When the (110) surface of rock-salt HgTe (space group Fm-3m) (ending in HgTe over HgTe) is calculated with r2SCAN+rVV10, the outward displacement of the outermost Te atoms relative to the slab centre is 0.01 angstrom and the outward displacement of the outermost Hg atoms relative to the slab centre is -0.17 angstrom. When the (001) face of yttrium copper sulfide YCuS2 (space group P212121) (S termination above YCu) is calculated with DFT (r2SCAN), the outward displacement of the outermost S atoms relative to the slab centre is 0.02 angstrom. When Ta2NbO7F (110) (space group Cmmm) (half a plane of F termination above O) is calculated with DFT (r2SCAN), the outward displacement of the outermost F atoms relative to the slab centre is 0.51 angstrom. When the (101) surface of HoAu2 (space group I4/mmm) (ending in Au over Ho) is calculated with DFT (r2SCAN), the outward displacement of the outermost Au atoms relative to the slab centre is -0.13 angstrom. When the (100) face of SrPdIn intermetallic (space group Pnma) (Sr termination above In) is calculated with DFT (r2SCAN), the outward displacement of the outermost Sr atoms relative to the slab centre is -0.12 angstrom. We ran DFT (r2SCAN) on the (001) surface of Rb2Pb4O7 (space group P-1) (ending in Pb over Pb and O) and found that its outward displacement of the outermost Pb atoms relative to the slab centre is 0.09 angstrom. When the (010) face of ruthenium aluminum boride Ru3Al2B2 (space group Cmmm) (B termination above Ru) is calculated with DFT (r2SCAN), the outward displacement of the outermost B atoms relative to the slab centre is -0.17 angstrom. We ran DFT (r2SCAN) on Gd4GeO8 (110) (space group Pnma) (Gd termination above O, O, O, 2 O, Gd, GdO, Ge, GdO, O, O, GdO, Ge, GdO, Gd, 2 O, O, O, O, Gd, Gd, O, O, O, 2 O and Gd) and found that its outward displacement of the outermost Gd atoms relative to the slab centre is -0.12 angstrom. We ran DFT (r2SCAN) on the (100) face of barium zinc fluoride BaZnF4 (space group Cmc21) (BaZnF4 termination above BaZnF4) and found that its outward displacement of the outermost Ba atoms relative to the slab centre is -0.12 angstrom and its outward displacement of the outermost Zn atoms relative to the slab centre is -0.13 angstrom. We ran DFT (r2SCAN) on full-Heusler LiRhGa2 (110) (LiRhGa2 termination above LiRhGa2) and found that its outward displacement of the outermost Li atoms relative to the slab centre is 0.85 angstrom, its outward displacement of the outermost Rh atoms relative to the slab centre is -0.11 angstrom and its outward displacement of the outermost Ga atoms relative to the slab centre is 0.02 angstrom. We ran DFT (r2SCAN) on HfZrSbP (10-10) (space group P63mc) (Sb (out of HfZrSb) termination above HfZr (out of HfZrSb) and 2 P) and found that its outward displacement of the outermost Sb atoms relative to the slab centre is 0.12 angstrom. When phenakite-type Li2BeF4 (11-20) (half a plane of F termination above 2 F and Li2Be) is calculated with DFT (r2SCAN), the outward displacement of the outermost F atoms relative to the slab centre is -0.56 angstrom. We ran r2SCAN+U on the (100) face of copper nickel chromium oxide CuNiCr2O8 (space group C2/m) (O termination above O and Cr) and found that its outward displacement of the outermost O atoms relative to the slab centre is 0.06 angstrom. We ran r2SCAN+U on orthorhombic LaCrO3 (121) (4 O termination above O) and found that its outward displacement of the outermost O atoms relative to the slab centre is -0.23 angstrom. When the (101) face of HoZn3 intermetallic (space group Pnma) (Zn termination above Ho) is calculated with DFT (r2SCAN), the outward displacement of the outermost Zn atoms relative to the slab centre is -0.20 angstrom. We ran r2SCAN+rVV10 on the (131) face of lead selenide Pb6Se5 (space group C2/m) (Pb termination above Pb4Se5) and found that its outward displacement of the outermost Pb atoms relative to the slab centre is -0.18 angstrom. We ran DFT (r2SCAN) on the (010) surface of Ba5ZrN4F2 (space group Amm2) (ending in F over 2 Ba) (remark: The ionisation energy lies outside the usual range, so it may be wrong) and found that its outward displacement of the outermost F atoms relative to the slab centre is -0.78 angstrom. We ran DFT (r2SCAN) on the (111) face of zirconium ruthenium carbide ZrRu3C (space group Pm-3m) (half a plane of C termination above ZrRu3) and found that its outward displacement of the outermost C atoms relative to the slab centre is -0.16 angstrom. When the (100) face of praseodymium oxide PrO (space group Fm-3m) (PrO termination above PrO) is calculated with DFT (r2SCAN), the outward displacement of the outermost Pr atoms relative to the slab centre is -0.03 angstrom and the outward displacement of the outermost O atoms relative to the slab centre is -0.03 angstrom. When the (20-1) face of titanium tantalum carbide Ti5TaC4 (space group C2/m) (half a plane of Ti termination above Ti and 2 C) is calculated with DFT (r2SCAN), the outward displacement of the outermost Ti atoms relative to the slab centre is -0.39 angstrom. When wurtzstannite Cu2ZnGeS4 (120) (CuS termination above ZnS and CuS) is calculated with DFT (r2SCAN), the outward displacement of the outermost Cu atoms relative to the slab centre is -0.49 angstrom and the outward displacement of the outermost S atoms relative to the slab centre is 0.00 angstrom. When the (310) surface of Nb21S8 (space group I4/m) (ending in Nb over Nb and Nb) is calculated with DFT (r2SCAN), the outward displacement of the outermost Nb atoms relative to the slab centre is -0.12 angstrom. We ran DFT (r2SCAN) on the (100) surface of KCu4S3 (space group P4/mmm) (ending in half a plane of Cu2S2 over KCu2S) and found that its outward displacement of the outermost Cu atoms relative to the slab centre is -0.24 angstrom and its outward displacement of the outermost S atoms relative to the slab centre is 0.12 angstrom. We ran DFT (r2SCAN) on scheelite-type SrMoO4 (101) (space group I41/a) (O termination above O, Mo and O) and found that its outward displacement of the outermost O atoms relative to the slab centre is -0.12 angstrom. When C6H5Br3Se (021) (space group C2/c) (H (out of HBr) termination above half a plane of C2H2Br2, H, C, C, Br (out of HBr) and H) is calculated with r2SCAN+rVV10, the outward displacement of the outermost H atoms relative to the slab centre is -0.22 angstrom. We ran r2SCAN+rVV10 on the (001) surface of C24H22Na2O12P4 (space group P-1) (ending in Na over O) and found that its outward displacement of the outermost Na atoms relative to the slab centre is -0.40 angstrom. We ran r2SCAN+U on the (10-1) surface of Ca2CrNbO6 (space group P21/c) (ending in 2 O over O) and found that its outward displacement of the outermost O atoms relative to the slab centre is -0.22 angstrom. We ran DFT (r2SCAN) on the (010) surface of LaMgFe2Al7 (space group Pbam) (ending in Al over LaAl2) and found that its outward displacement of the outermost Al atoms relative to the slab centre is -0.04 angstrom. When the (110) face of calcium oxide CaO2 (space group Pna21) (O termination above O and CaO) is calculated with DFT (r2SCAN), the outward displacement of the outermost O atoms relative to the slab centre is -0.25 angstrom. When the (10-10) face of sodium manganese telluride Na6MnTe4 (space group P63mc) (Na termination above 2 Na) is calculated with r2SCAN+rVV10, the outward displacement of the outermost Na atoms relative to the slab centre is -0.38 angstrom. We ran DFT (r2SCAN) on the (100) surface of Zr3Fe (space group C2/m) (ending in Zr over 2 Zr) and found that its outward displacement of the outermost Zr atoms relative to the slab centre is -0.18 angstrom. When β-CdP2 (101) (Cd (out of CdP) termination above P (out of CdP) and P) is calculated with DFT (r2SCAN), the outward displacement of the outermost Cd atoms relative to the slab centre is -1.24 angstrom.